r2SCAN+rVV10 with HSE06 band edges run on Pbcn CaNb2O6 (010) covered by Fd-3m Si (110) finished: valence-band offset (Si minus CaNb2O6) = 4.47 eV, conduction-band offset (Si minus CaNb2O6) = 0.299 eV
r2SCAN+rVV10 with HSE06 band edges run on Pc Ag2ZnSiO4 (010) covered by R-3m KNdTe2 (10-11) (remark: 4f levels left out) finished: valence-band offset (KNdTe2 minus Ag2ZnSiO4) = 1.77 eV, conduction-band offset (KNdTe2 minus Ag2ZnSiO4) = 1.18 eV
r2SCAN+rVV10 with HSE06 band edges run on R-3c Ga2O3 (10-11) covered by P42/mnm SnO2 (100) finished: valence-band offset (SnO2 minus Ga2O3) = -0.11 eV, conduction-band offset (SnO2 minus Ga2O3) = -1.89 eV
r2SCAN+rVV10 with HSE06 band edges run on Pnma Rb2ZnCl4 (001) covered by I4/mmm Na2HgO2 (110) finished: valence-band offset (Na2HgO2 minus Rb2ZnCl4) = 2.02 eV, conduction-band offset (Na2HgO2 minus Rb2ZnCl4) = -1.15 eV